Within r2SCAN+rVV10, RbInBr₂ (P4/mmm, No. 123) is found to have a volume of the unit cell (4 atoms) of 149.6 Å³.